compound & system & functional & remark & ΔE$_{sub}$ [eV] \\
\hline
β-SiC & manganese replacing silicon, 1 in 16 & r2SCAN+rVV10 & doubtful: it includes the strain energy of another functional's geometry & 2.93 \\